DFT results

When Ge2ZrTiO6 (P4mm) is calculated with DFT-PBEsol, the volume of the conventional unit cell is 128.9 Å³ and the number of formula units Z is 1.